Calculated properties

Crystal	Space group	Theory	Remark	Total magnetic moment per formula unit [μB]
CsNa(BF4)2	R-3	DFT (r2SCAN)	-	0.00
β-alumina-type Ga11KO17	-	DFT (r2SCAN)	-	0.00
Mg10NbV5O16	Cm	r²SCAN+U	-	0.00
lead tantalum selenide (PbTaSe2)	P-6m2	r²SCAN0	-	0.19
MnN (manganese mononitride)	P-62m	hybrid DFT (HSE06)	another spin order may be lower	3.70
NiSiO3 (nickel metasilicate)	C2/c	DFT-PBEsol	other calculations of this phase find no net moment	2.0
Y3LaON3	R3m	r²SCAN+rVV10	-	0.00
intermetallic LaAu	Pnma	DFT (r2SCAN)	-	0.00
intermetallic MnNi2Al	Fm-3m	WC	-	4.01
Zr2TiN2	C2/m	DFT (r2SCAN)	-	0.00
CuPtFeCrW4	P-1	DFT (r2SCAN)	-	1.98
zirconium vanadium hydride (ZrV2H)	C2	DFT (r2SCAN)	-	0.00
scandium rhodium boride (ScRh3B2)	P6/mmm	DFT (r2SCAN)	-	0.00
strontium cobalt rhodium oxide (Sr2CoRhO6)	P-1	r²SCAN+U	-	0.3
intermetallic NaMgTaIr	P4/nmm	DFT (r2SCAN)	-	0.00
La5Cu4As4O4Cl2	I4/mmm	DFT (r2SCAN)	-	0.00